DFT results

Ba6RhO2 (P-1)
functional: r2SCAN+rVV10
cohesive energy: 4.02 eV/atom
theoretical density: 4.03 g/cc

Na2TeF6 (P-31m)
functional: AFQMC
cohesive energy: 3.551 eV/atom

BaCa3 (Pmmm, No. 47)
functional: r2SCAN
cohesive energy: 2.04 eV/atom
theoretical density: 2.21 g/cc

HgAs (R-3m, No. 166)
functional: r2SCAN+rVV10
cohesive energy: 1.86 eV/atom
theoretical density: 8.48 g/cc
E_form (SOC): 0.070 eV/atom